Computed values

formula & symmetry & case & method & remark & result \\
\hline
Ca$_{6}$N$_{3}$H$_{2}$Br & No. 164 & - & the RPA on formation and cohesion (on r2SCAN's orbitals) & - & formation energy E$_{f}$ at the RPA level -1.08 eV/atom; E$_{coh}$ (RPA) 3.53 eV/atom \\
CaTiCl$_{6}$ & No. 148 & - & HSE06 & - & elastic stiffness coefficient c$_{33}$ 38.40 GPa; elastic stiffness coefficient c$_{44}$ 18.50 GPa; ν$_{H}$ 0.204; polycrystalline longitudinal sound velocity 3.693 km/s; aggregate shear-wave velocity V$_{S}$ 2.251 km/s; Debye temperature from elastic constants 250.0 K \\
Ra$_{2}$Pb & No. 62 & (001) surface & r²SCAN & - & E$_{surf}$ 0.39 J/m2 \\
C$_{2}$HN$_{3}$PbS & No. 61 & - & r2SCAN+rVV10 & - & E$_{f}$ -0.01 eV/atom \\
Rb4CdPu3S8 & R-3m & - & r2SCAN+rVV10 & - & V/N 27.4 Å^3/atom \\
Ca$_{6}$CuAu$_{3}$ & No. 11 & - & r²SCAN & - & electronic density of states at the Fermi level N(E$_{F}$) 0.67 per eV per atom \\
Zr$_{1.333}$Nb$_{4.667}$Ni$_{16}$Ge$_{7}$ & No. 225 & random solid solution & r²SCAN & - & E$_{f}$ -0.43 eV/atom \\
La$_{x}$Sc$_{1-x}$VO$_{4}$ (x = 0.125) & No. 141 & random solid solution & r²SCAN & - & ⟨d$_{NN}$(La–O)⟩ 2.45 Å; ⟨d$_{NN}$(Sc–O)⟩ 2.26 Å \\
ordered Ga$_{0.5}$Al$_{0.5}$Sb & No. 160 & - & r2SCAN+rVV10 and r2SCAN & signs depend on the cell's orientation & piezoelectric strain tensor component d$_{15}$ 2.5 pC/N; piezoelectric strain tensor component d$_{22}$ 1.4 pC/N; piezoelectric strain tensor component d$_{31}$ 0.9 pC/N; piezoelectric strain tensor component d$_{33}$ -1.8 pC/N \\
BaPd$_{3}$Au$_{2}$ & No. 191 & - & r²SCAN & - & mean Bader atomic volume of barium 24.2 Å³; mean Bader atomic volume of palladium 19.3 Å³; mean Bader atomic volume of gold 20.5 Å³ \\
Zn3Se2Te & Imm2 & - & LC-ωPBE & - & computed band-gap energy 6.69 eV \\
LuAgSn & P-62m & 119Sn Mössbauer spectrum & r²SCAN & - & average Mössbauer isomer shift (IS) referenced to CaSnO$_{3}$ or SnO$_{2}$ 1.68 mm/s \\
Hf2Ge & I4/mcm & -1% biaxial strain in the (001) plane & HISS & - & frequency of the lowest Γ-point optical mode (negative values denote imaginary frequencies) 87.29 1/cm \\
Zn23Be2S24 & P1 & - & r²SCAN & - & shear modulus 36 GPa; elastic modulus 94 GPa \\
ordered ZrIn$_{0.5}$Al$_{0.5}$ & No. 119 & (100) surface, 10.4 Å thick & r2SCAN+D3(BJ)-ATM & - & density of states within about 0.2 eV of the Fermi energy 0.796 states/eV per atom \\
VRuAs & No. 189 & - & r2SCAN + SOC & - & magnetic anisotropy constant K 0.28 MJ/m³; anisotropy energy E$_{ani}$ 0.077 meV per magnetic atom \\
VRh$_{3}$ (110) deposited on CdTe (110) & - & - & r2SCAN+rVV10 & this method failed a lab check: work of separation & work of separation 2.36 J/m2 \\
KSrF$_{3}$ & No. 59 & F vacancy defect (VF), 2b site (0.25, 0.75, 0.09) & DD-RSH-CAM & By its imaginary polar vibration the perfect crystal would distort at 0 K, and these numbers are for the undistorted form & donor level (0/+1) above E$_{v}$ 9.99 eV; donor level (0/+1) below E$_{c}$ 2.48 eV; acceptor level (-1/0) above E$_{v}$ 11.10 eV; acceptor level (-1/0) below E$_{c}$ 1.38 eV \\
SrScIn & No. 194 & - & r²SCAN & - & product of resistivity and electron mean free path along the least favourable axis 106 ×10⁻¹⁶ Ω m² \\
Cs2Ca2BiAs & P4mm & - & r2SCAN+rVV10 & - & E$_{f}$ -0.99 eV/atom \\
ordered HfSe$_{1.5}$Te$_{0.5}$ & No. 6 & two-dimensional (2D) nanosheet, 1-layer & r2SCAN+D3(BJ) & - & E$_{f}$ -1.32 eV/atom \\
Cs$_{4}$La$_{3}$BiS$_{8}$ & No. 166 & - & r2SCAN+rVV10 & - & zz component of the La electric-field-gradient tensor in its principal axis system 6.91 ×10²¹ V/m²; asymmetry parameter η of the La EFG tensor 0.07; La quadrupolar coupling constant C$_{Q}$ (absolute value) 34.4 MHz; highest nuclear quadrupole resonance frequency of lanthanum 7.38 MHz; zz component of the Bi electric-field-gradient tensor in its principal axis system -4.89 ×10²¹ V/m²; asymmetry parameter η of the Bi EFG tensor 0.00 \\
Ti4SnGeN2 & P-6m2 & - & r²SCAN & - & computed energy gap including spin-orbit interaction 0.00 eV \\
Y4Pd12P & Im-3m & - & r²SCAN & - & average Bader charge of Y 1.77 e; average Bader charge of Pd -0.59 e; average Bader charge of P -0.01 e \\